Computed values

crystal, space group, functional, remark, result
ZnAu, P-6m2, GGA-PBEsol, -, volume of the conventional unit cell 35.97 Å³; number of atoms in the cell 2; volume per atom 17.98 Å³
rock salt BaS, -, GGA-PBE, -, unit cell volume 269.1 Å³; number of formula units Z 4; volume per atom 33.63 Å³
In7BiLa24O48, Cm, r²SCANh, -, conventional cell volume (Z = 2) 2635 Å³
SmRbSe2, R-3m, GGA-PBE, -, "unit cell volume (hexagonal axes, 12 atoms) 388.9 Å³"
YRu3AlSn, P6/mmm, GGA-PBEsol, -, unit-cell volume 213.3 Å³; number of atoms in the cell 12
pyrite-type GeN2, -, PET-OMAD-S (machine-learned potential), -, unit cell volume 102.7 Å³; number of formula units Z 4; volume per atom 8.560 Å³
rock salt TaN, -, DFT-LDA, -, unit cell volume 81.88 Å³; number of formula units Z 4
Mo7C2, I4/mmm, r2SCAN meta-GGA, -, unit cell volume 244.8 Å³; number of formula units Z 2; volume per atom 13.60 Å³
MgRb2CsBr5, Immm, r²SCAN+SOC, -, unit cell volume (Z = 2) 672.0 Å³; volume per atom 37.34 Å³
AlLiSi2N4, Pc, r2SCAN meta-GGA, -, volume of the unit cell (16 atoms) 155.0 Å³
In2Mg2Ca2Ba, R-3m, GGA-PBEsol, -, "cell volume V (hexagonal axes, Z = 3) 667.6 Å³"
Be2BaAs2, I4/mmm, optB88-vdW, -, conventional cell volume 198.8 Å³; number of atoms in the cell 10
HgZn3Ge2Te8, C2, r2SCAN meta-GGA, -, cell volume V 872.6 Å³; number of formula units Z 2; volume per atom 31.17 Å³
ZrNiAl5, P4/mmm, r2SCAN meta-GGA, -, volume of the unit cell 112.7 Å³; number of formula units Z 1
Ir2Si3, P-4c2, r2SCAN meta-GGA, -, conventional cell volume (20 atoms) 288.8 Å³; volume per atom 14.44 Å³
Nb2AlLuO8, Cm, GGA-PBEsol, -, conventional cell volume (24 atoms) 318.0 Å³
Fe2VS4, Cm, MACE-MPA-0 (machine-learned potential), -, cell volume (Z = 2) 195.1 Å³
NaN3, P4/mmm, GGA-PBEsol, -, unit cell volume (4 atoms) 53.60 Å³; volume per atom 13.40 Å³
AlMn3Te6, Pm, GGA-PBEsol, -, cell volume (Z = 1) 257.3 Å³
MnPt3O8, P2/m, HSE06 hybrid DFT, -, unit cell volume 603.8 Å³; number of atoms in the cell 48
Ba(VO)2(AsO4)2, P21/c, r²SCAN+U, -, volume of the conventional unit cell (Z = 4) 837.0 Å³
ZnPdLaSi2, I-4m2, r2SCAN meta-GGA, -, unit cell volume (10 atoms) 182.2 Å³
NiAl, R-3m, EAM (force field), doubtful: it relaxed to a cell whose proportions differ from the given one's by over 8%, "unit cell volume (hexagonal axes, 6 atoms) 82.87 Å³; volume per atom 13.81 Å³"
Au5ScY4, P4/mmm, r2SCAN meta-GGA, -, unit-cell volume 222.9 Å³; number of atoms in the cell 10
PtTiSi, F-43m, GGA-PBEsol, -, cell volume V (12 atoms) 199.1 Å³
Ti2SeS, P-6m2, r2SCAN meta-GGA, -, unit cell volume 63.84 Å³; number of atoms in the cell 4
Hg2Ca3As4, C2/m, DFT-LDA, -, unit cell volume 394.7 Å³; number of formula units Z 2
Pd2YLa, P4/mmm, optPBE-vdW, -, unit cell volume 93.84 Å³; number of atoms in the cell 4
Ta7InO19, P-6c2, r2SCAN meta-GGA, -, cell volume (54 atoms) 664.2 Å³; volume per atom 12.30 Å³
BiCuH4, Cmmm, optB88-vdW, -, volume of the unit cell 138.3 Å³; number of atoms in the cell 12
AlIn3P2Sb2, Pmm2, PET-MAD-S 1.6 (machine-learned potential), -, unit cell volume 228.9 Å³; number of formula units Z 1; volume per atom 28.61 Å³
La5Pb3, P63/mcm, PET-OMAD-S (machine-learned potential), doubtful: it relaxed to a cell whose proportions differ from the given one's by over 8%, unit cell volume 531.5 Å³; number of formula units Z 2